Within r2SCAN meta-GGA, trigonal SnSeS (P3m1) is found to have a net magnetic moment of 0.00 μB per formula unit.

monoclinic ZrMn5Si8O24 (P2) was studied in r2SCAN+U+rVV10 (remark: the magnetic order is undecided), where its net magnetic moment equals 23.00 μB per formula unit.

cubic Ra4NaB3N6 (Im-3m) was studied in r2SCAN meta-GGA, where its net magnetic moment equals 0.00 μB per formula unit.

trigonal CuScS2 (copper scandium sulfide) (P-3m1) was studied in r2SCAN+rVV10, where its net magnetic moment equals 0.00 μB per formula unit.

Within r2SCAN meta-GGA, rhombohedral Ca3ScAlSb4 (calcium scandium aluminum antimonide) (R3c) is found to have a net magnetic moment of 0.00 μB per formula unit.

Within DFT (PBEsol), monoclinic intermetallic MnFe4Pd5 (P2/m) (remark: another spin order may be lower) is found to have a net magnetic moment of 17.14 μB per formula unit.

Within r2SCAN meta-GGA, orthorhombic intermetallic KAuTl4 (Pmma) is found to have a net magnetic moment of 0.00 μB per formula unit.

Within r2SCAN meta-GGA, monoclinic Fe2La2Ge2N (C2/m) is found to have a net magnetic moment of 0.00 μB per formula unit.

orthorhombic CsBaI3 (cesium barium iodide) (Pnma) was studied in r2SCAN+rVV10, where its net magnetic moment equals 0.00 μB per formula unit.

Within r2SCAN meta-GGA, Ti10Hg7N6 (R3m) is found to have a net magnetic moment of 0.00 μB per formula unit.

rhombohedral NiPbF6 (nickel lead fluoride) (R-3) was studied in DFT (PBEsol) (remark: other calculations of this phase find no net moment), where its net magnetic moment equals 2.01 μB per formula unit.

Within r2SCAN meta-GGA, monoclinic intermetallic FeNi8Pd3 (Pm) is found to have a net magnetic moment of 9.96 μB per formula unit.